r2SCAN+rVV10 run on NiZr2As(100) surface in P21/m, non-spin-polarized finished: γ_surf = 2.0 J m⁻²
r2SCAN run on HgAg2GeTe4(101) surface in I-4 finished: γ_surf = 0.2 J m⁻²
r2SCAN run on Nb5Re2Os in I4/mmm, (213) surface finished: γ_surf = 3.1 J m⁻²
r2SCAN run on Al3Ga3Nb2(101) surface in P-4m2 finished: γ_surf = 1.8 J m⁻²
r2SCAN run on Pt2LaSi2(112) surface in P4/nmm finished: γ_surf = 1.3 J m⁻²
r2SCAN run on Mo16Co13Si19 in Amm2, (011) surface, no spin finished: γ_surf = 2.3 J m⁻²
r2SCAN run on Sn5Pt3Pb4O24(20-1) surface in P2 finished: γ_surf = 1.2 J m⁻²
r2SCAN run on Y4CS2(110) surface in Cmmm, terminated by half a layer of S over 2 Y finished: γ_surf = 1.1 J m⁻²
r2SCAN run on TaCu3Po4 in P-43m, (311) surface (remark: perhaps lowered by a distortion) finished: γ_surf = 0.4 J m⁻²
PBEsol run on Ti2HfC3(110) surface in I4/mmm, film 13.3 angstroms in thickness finished: γ_surf = 1.8 J m⁻²
r2SCAN run on CsCl-type AlRh(111) surface, terminated by half a layer of Rh over Al finished: γ_surf = 2.4 J m⁻²
PET-OMAD-S (machine-learned potential) run on Ru2SrGeAs(100) surface in I4mm, film 4.2 angstroms in thickness finished: γ_surf = 1.6 J m⁻²